Calculated properties

| compound | symmetry | case | functional | remark | result |
|---|---|---|---|---|---|
| NbMoSe4 | Pm | - | rVV10 | - | formation energy from the elements -0.7 eV atom⁻¹ |
| K3 Np1 Sc3 Te8 | R3̄m, No. 166 | - | r²SCAN+rVV10 | - | NN Sc–Te separation 2.94 Å; NN Np–Te separation 3.06 Å; NN K–Te separation 3.47 Å |
| Cl6 Rb1 Ru1 Zn1 | P312, No. 149 | - | r²SCAN+rVV10 | - | energy above the ground-state hull 46 meV atom⁻¹; E_coh 3.24 eV atom⁻¹; density 3.14 g/cm³ |
| Ca4 In1 Mg1 | C2/m, No. 12 | - | r²SCAN | - | DOS at the Fermi level 0.69 per eV per atom |
| Ca6 Ga1 Sb2 | P6̄2m, No. 189 | - | r²SCAN+rVV10 | - | modulus of rigidity (G) 20.6 GPa; Young modulus 52.4 GPa; Poisson's coefficient ν 0.27; density 3.35 g/cm³; B 37.9 GPa; universal anisotropy index A^U 1.0 |
| Mn2 Nb1 Rh3 | Cmmm, No. 65 | - | r²SCAN | - | niobium electric field gradient (Vzz) -0.93 ×10²¹ V/m²; electric field gradient asymmetry η at the niobium nucleus 0.53; modulus of the niobium nuclear quadrupole coupling e²Qq/h 7.22 MHz; highest ν_NQR(Nb) 1.18 MHz |
| Cs1 Na1 Te1 | P4/nmm, No. 129 | - | HSE06 | - | high-frequency relative permittivity 3.95; refractive index 1.99; birefringence 0.027; reflectance R (hν < Eg) 0.109; αe 14.0 Å³ per formula unit |
| ScAgCuAl | F-43m | - | MS1 | - | formation energy from the elements -0.4 eV atom⁻¹ |
| Cu1 La1 O6 Ru1 Sr1 | Pc, No. 7 | - | r²SCAN+U | - | energy above the ground-state hull 0.0 meV atom⁻¹; density 6.56 g/cm³ |
| Au1 Ir3 Y4 | P4/mmm, No. 123 | - | r²SCAN | - | density 11.3 g/cm³ |
| BiCu3O2(SeO3)2I | Pmmn | - | r²SCAN+rVV10 | - | energy cost of exfoliation per unit area (ΔE_exf) 40.6 meV/Å²; exfoliation energy per atom 84 meV atom⁻¹; ionisation energy of the monolayer 4.97 eV |
| Be1 Hg2 S1 Se2 | Imm2, No. 44 | - | r²SCAN | doubtful: the gap is so narrow that the bands may be inverted | CBM effective mass 0.05 m0 |
| Mg1 Nb3 S6 | P6₃22, No. 182 | - | r²SCAN | - | small-sphere absorption in water over the 400–700 nm range 5.6 μm²/μm³; small-sphere absorption in water over the 700–1350 nm range 0.79 μm²/μm³ |
| monolayer PtSeS stacked on monolayer WTe₂ | - | - | r²SCAN+rVV10 with HSE06 band edges | unreliable, as it has next to no gap; this method failed a lab check: barrier for holes | ΔEv (WTe₂ relative to PtSeS) 1.786 eV |
| Ba3 Sn2 Te6 | R3̄c, No. 167 | (0001) surface | r²SCAN | - | VBM depth below vacuum 4.3 eV |
| Ag5 La4 Sb7 | I4̄2m, No. 121 | Sb-121 Moessbauer spectrometry | r²SCAN+rVV10 | - | mean isomer shift δ with respect to InSb 0.32 mm/s |
| CuIrS4 | P21/c | - | r²SCAN | - | occupation n_3d per Cu atom 9.7; occupied Cu 3d band center relative to the Fermi level -2.82 eV; occupation n_5d per Ir atom 7.6; occupied Ir 5d band center relative to the Fermi level -4.60 eV; occupation n_3p per S atom 4.3; occupied S 3p band center relative to the Fermi level -5.80 eV |
| ScCo5 | F-43m | - | r²SCAN+SOC | - | spin-only magnetisation 1.26 T |
| Al5 Ba1 Pd2 | Immm, No. 71 | (010) surface, 11.0 Å thick | PET-MAD-S 1.6 (machine-learned potential) | - | surface formation energy 1.2 J/m² |
| CaSi(PO4)2 | C2/m | - | r²SCAN | - | occupation n_3p per Si atom 1.0; centroid of the occupied Si 3p PDOS (E_VBM = 0) -7.38 eV; occupation n_3p per P atom 1.1; centroid of the occupied P 3p PDOS (E_VBM = 0) -5.66 eV; occupation n_2p per O atom 5.1; centroid of the occupied O 2p PDOS (E_VBM = 0) -3.24 eV |
| Ca1 Ga1 | Cmcm, No. 63 | - | r²SCAN | - | a-axis resistivity at 300 K 23 μΩ cm; b-axis resistivity at 300 K 99 μΩ cm; resistivity ρc at T = 300 K 62 μΩ cm |
| MgSiP0.733As1.267 | I-42d | random alloy | r²SCAN | - | energy of mixing 3.9 meV atom⁻¹; interaction parameter Ω 0.034 eV per shared site; density 3.15 g/cm³; (V − V_Vegard)/V_Vegard -0.1 % |
| Hg2 S3 Zn1 | Cmc2₁, No. 36 | Hg(Zn), growth conditions giving the lowest defect formation energy | r²SCAN with HSE06 band edges | further charges may be stable | formation energy at the VBM for charge state +2 0.04 eV; formation energy at the VBM for charge state 0 0.22 eV |
| In1 Ni2 Sr2 | Cmmm, No. 65 | - | r²SCAN | - | imaginary dielectric function ε2 (interband only) at 0.5 eV 49; imaginary dielectric function ε2 (interband only) at 0.75 eV 30; imaginary dielectric function ε2 (interband only) at 1 eV 25; imaginary dielectric function ε2 (interband only) at 1.25 eV 21; imaginary dielectric function ε2 (interband only) at 1.5 eV 19; imaginary dielectric function ε2 (interband only) at 2 eV 15 |